DFT results

Compound & Symmetry & Theory & Unit cell volume [Å³] & Number of formula units Z & Volume per atom [Å³] \\
\hline
Sc3HfCd4 & P4/mmm & r2SCAN+SOC & 172.1 & 1 & 21.51 \\